Simulation summary

formula; symmetry; functional; electrons outside the atoms per formula unit
Ba3CrN3; P63/m; r2SCAN; 0.23
Sc₁₀Ge₃Si₃; P6̄2m; r2SCAN; 0.46
TlFe₁₃Pr₆; I4/mcm; r2SCAN; 0.02
Y₅Ge₂Bi; I4/mcm; r2SCAN; 0.32
Hf2Cd; I4/mmm; r2SCAN; 0.19
InZn₂Sr₆; Immm; r2SCAN; 0.26
Y₄N₂S; C2/m; r2SCAN; 0.26
Y5ScZn4; Pmmm; r2SCAN; 0.14
ScZr2Ni2; C2/m; r2SCAN; 0.08
In₂Sc₆O; Fm3̄m; r2SCAN; 0.44
HfZr3N2; P-3m1; r2SCAN; 0.05
ScY₃C₂; C2/m; r2SCAN+rVV10; 0.07
Rb₆Br₅; C2/m; r2SCAN+rVV10; 0.47
MnRuBe4; F-43m; r2SCAN; 3.25